Simulation summary

Co<sub>7</sub>Fe (space group Fm-3m, cubic) / GGA-PBEsol / atomic volume: 10 Å³/atom
Ca<sub>2</sub>SrGe<sub>6</sub> (space group P6/mmm, hexagonal) / r2SCAN meta-GGA / atomic volume: 24 Å³/atom
Se<sub>2</sub>S (space group C2, monoclinic) / BLYP+D3 / atomic volume: 27 Å³/atom
Re<sub>24</sub>Hf<sub>5</sub> (space group I-43m, cubic) / r2SCAN meta-GGA / atomic volume: 16 Å³/atom
Ba2YAuO6 (space group Fm-3m) / r2SCAN+D3(BJ)-ATM / atomic volume: 15 Å³/atom
NbBiSe<sub>4</sub> (space group P2<sub>1</sub>/c, monoclinic) / r2SCAN+rVV10 / atomic volume: 27 Å³/atom
RbBe4As3 (space group P4/mmm) / PET-MAD-S 1.6 (machine-learned potential) / atomic volume: 18 Å³/atom
ordered CaGe<sub>0.5</sub>Si<sub>0.5</sub>N<sub>2</sub> (space group Pc, monoclinic) / r2SCAN meta-GGA / atomic volume: 13 Å³/atom
RaGdCuO2(BO3) (space group P4bm) / r2SCAN meta-GGA / atomic volume: 13 Å³/atom
NpAgBa<sub>2</sub>Se<sub>5</sub> (space group Cmc2<sub>1</sub>, orthorhombic) / r2SCAN+rVV10 / atomic volume: 29 Å³/atom
Pd<sub>2</sub>La<sub>4</sub>O (space group I4/mmm, tetragonal) / r2SCAN meta-GGA / atomic volume: 26 Å³/atom
BaAuScS3 (space group P21/m) / r2SCAN meta-GGA / atomic volume: 23 Å³/atom